We ran r²SCAN on Y₂C (diyttrium carbide) (space group R3̄m, rhombohedral) and found that its cell volume (hexagonal axes) is 208.5 Å³ and its number of atoms in the cell is 9.
When LiO (lithium peroxide) (space group P4₂/mnm, tetragonal) is calculated with r²SCAN, the volume of the conventional unit cell (8 atoms) is 76.37 Å³.
When Cd₃PI₃ (space group Cmc2₁, orthorhombic) is calculated with PBE, the volume of the unit cell is 1068 Å³ and the number of formula units Z is 4.
When SrGa5Sb3 (space group P-43m) is calculated with r2SCAN+rVV10, the unit cell volume is 255.6 Å³ and the number of atoms in the cell is 9.
We ran PBEsol on Zn₂HgCdTe₄ (space group P4̄2m, tetragonal) and found that its volume of the conventional unit cell is 247.7 Å³ and its number of formula units Z is 1.
When AuRbSeS (space group Pmc2₁, orthorhombic) is calculated with r²SCAN, the unit cell volume (Z = 2) is 227.1 Å³.
We ran r2SCAN+U on NiSiF₆ (nickel hexafluorosilicate) (space group R3̄, rhombohedral) and found that its unit cell volume (hexagonal axes) is 258.7 Å³, its number of atoms in the cell is 24 and its volume per atom is 10.78 Å³.
When ordered Ge₀.₁₂₅Si₀.₈₇₅ (space group Pm, monoclinic) is calculated with r²SCAN, the cell volume is 163.5 Å³ and the number of atoms in the cell is 8.
When T2-Al₂MgC₂ (space group P3̄m1, trigonal) is calculated with PBEsol, the unit cell volume is 56.93 Å³, the number of formula units Z is 1 and the volume per atom is 11.39 Å³.
When Pt₂V (space group I4/mmm, tetragonal) is calculated with PBEsol, the unit-cell volume (6 atoms) is 87.02 Å³.
When AgSi2P3 (space group Cm) is calculated with SOGGA, the cell volume V (Z = 2) is 226.6 Å³.
We ran PBEsol on Bi₆GeTe₃Se₂ (space group C2/m, monoclinic) and found that its cell volume V is 705.1 Å³ and its number of atoms in the cell is 24.
We ran MACE-MPA-0 (machine-learned potential) on CoMnLa (space group Imma, orthorhombic) and found that its unit cell volume is 213.4 Å³ and its number of formula units Z is 4.
We ran r2SCAN+rVV10 on MgGeO₄H₂ (space group Fdd2, orthorhombic) and found that its conventional cell volume (Z = 8) is 492.8 Å³.
We ran PBEsol on Ca2Hf2SnCl5 (space group Immm) and found that its unit cell volume (20 atoms) is 463.8 Å³.
When ordered Al₀.₇₅In₀.₂₅P (space group Cm, monoclinic) is calculated with PET-OMAD-S (machine-learned potential), the unit cell volume is 345.7 Å³ and the number of atoms in the cell is 16.